| compound | symmetry | system | functional | remark | result |
|---|---|---|---|---|---|
| La5Co2In | Immm | - | r²SCAN | - | interband ε2 (0.5 eV) 89; interband ε2 (0.75 eV) 59; interband ε2 (1 eV) 41; interband ε2 (1.25 eV) 30; interband ε2 (1.5 eV) 26; interband ε2 (2 eV) 21 |
| CaPdTe | P-6m2 | - | vdW-DF3-opt1 | - | density of states within about 0.2 eV of the Fermi level 0.212 states/eV per atom; mean Fermi velocity 4.084 10⁵ m/s |
| ZrNbTe4 | C2/m | isolated sheet, 2 layers thick | v2-sregTM | - | work function 4.79 eV |
| Mn5Co(110) slab | Cmmm | top layer half a plane of Mn, then Mn, Mn and Co | r²SCAN | - | moment within spheres of topmost atoms (Mn) 4.06 μB; moment within spheres of topmost atoms (Co) 1.64 μB |
| MgGeP2 | I-42d | electrons | HSE06 with spin–orbit coupling | - | Seebeck coefficient at 600 K (doping 1e+18 per cm³) -564 μV/K; Seebeck coefficient at 600 K (doping 1e+19 per cm³) -371 μV/K; Seebeck coefficient at 600 K (doping 1e+20 per cm³) -200 μV/K; Seebeck coefficient at 600 K (doping 1e+21 per cm³) -86 μV/K |
| Gd(OH)2Cl | Pnma | 155Gd Mössbauer spectrum | r2SCAN+rVV10 | - | isomer shift against a source in SmPd3 (Gd) 0.56 mm/s; quadrupole coupling (Gd) 7.42 mm/s; field gradient Vzz (Gd) 16.8 ×10²¹ V/m²; field gradient's asymmetry (Gd) 0.03 |
| (Cu0.75Au0.25)2O | Pn-3m | chemically disordered alloy | HSE06 | - | calculated band gap 1.69 eV |
| barium ruthenate | P3m1 | - | HSE06 | - | sizes of the largest moments within atomic spheres (Ru) 0.82 μB; sizes of the largest moments within atomic spheres (O) 0.11 μB |
| C2H8AgClN2O4 | P21/c | - | r2SCAN+rVV10 | - | hole mass (along b) 2.5 m_e; hole mass (at 11° from c) 3.8 m_e; hole mass (at 11° from the normal to the bc plane) 7.3 m_e |
| Sr4Ag3Au5 | Pm | - | r²SCAN | - | plasma frequency 4.11 eV; rms Fermi velocity 7.34 ×10⁵ m/s; resistivity times mean free path 22.1 ×10⁻¹⁶ Ω m²; lowest plasma frequency 3.65 eV; highest plasma frequency 4.70 eV; resistivity times mean free path along best axis 17.4 ×10⁻¹⁶ Ω m² |
| Sr2Rh3PdSb4 | P-4m2 | - | r²SCAN | - | colour CIELAB (L*) 73; colour CIELAB (a*) 0.00; colour CIELAB (b*) 14; colour CIELAB (C*) 15 |
| Rb2LaScS4 | P2/m | - | r2SCAN+rVV10 | - | energy above hull 43 meV/atom; cohesive energy 4.87 eV/atom; density 3.68 g/cm³ |
| MgZr4O9 | C2/m | - | r²SCAN | - | electron mass (along b) 1.4 m_e; electron mass (along c) 3.0 m_e |
| zirconium germanate | I41/a | at 300 kelvin | r²SCAN | - | median free path (heat carriers) 34 nm; median speed (heat carriers) 3.7 km/s; median lifetime (heat carriers) 7.9 ps |
| InGeSe | R-3m | P on Se's site | r2SCAN+rVV10 with HSE06 band edges | - | transition level above valence band (0/-1) 0.02 eV; transition level below conduction band (0/-1) 0.72 eV |
| La3RuSi3 | C2/m | - | r²SCAN | - | states at the Fermi level per eV per atom of its element (La 5d) 0.54; states at the Fermi level per eV per atom of its element (La 4f) 0.052; states at the Fermi level per eV per atom of its element (Ru 4d) 0.43; states at the Fermi level per eV per atom of its element (Si 3p) 0.16 |
| Mg4B6O12S | I-43m | - | r²SCAN | - | static permittivity 7.7 |
| ordered Zr0.5Ti0.5Te2 | C2/m | -1.2% uniaxial strain parallel to [100] | HSE06+D3(BJ) | - | volume 25.9 Å³ per atom |
| ZnAlSbTe | Pmc21 | - | r²SCAN | - | bulk modulus 52 GPa |
| KMnSb(100) slab | P4/nmm | slab thickness = 6.8 Å | GGA-PBEsol | not the ground state | mean distance to the nearest neighbour 2.825 Å; distance between the film's outermost nuclei 5.257 Å; shortest distance between two atoms 2.574 Å |
| KMgP3O9 | P-6c2 | O vacancy, site 12l at 0.07 0.41 0.12 | r2SCAN with HSE06 band edges | further charges may be stable | zero phonon line (electron capture at charge +1) 5.30 eV; relaxation energy (electron capture at charge +1) 1.96 eV; mean phonon energy (electron capture at charge +1) 85 meV; lower bound on the Huang Rhys factor (electron capture at charge +1) 23.0; classical barrier to nonradiative capture (electron capture at charge +1) 1.42 eV; emission peak if radiative (electron capture at charge +1) 3.34 eV |
| YNbSi | I4/mmm | - | r²SCAN | - | electrons per atom (filled shells, Y 4d) 2.1; band centre from the Fermi level (filled shells, Y 4d) -1.76 eV; electrons per atom (filled shells, Nb 4d) 4.3; band centre from the Fermi level (filled shells, Nb 4d) -1.91 eV; electrons per atom (filled shells, Si 3p) 3.0; band centre from the Fermi level (filled shells, Si 3p) -2.47 eV |
| Ba2MgB6O12 | R-3 | electron transport | r2SCAN with spin–orbit coupling | - | highest power factor over relaxation time (300 K) 6.3 ×10¹⁰ W/(m K² s); highest power factor over relaxation time (600 K) 14 ×10¹⁰ W/(m K² s); highest power factor over relaxation time (900 K) 21 ×10¹⁰ W/(m K² s) |
| Ag2ZnSnCl6 | R3 | - | HSE06 | - | calculated least direct gap 4.02 eV; calculated band gap with spin-orbit coupling 3.68 eV; calculated least direct gap with spin-orbit coupling 3.98 eV |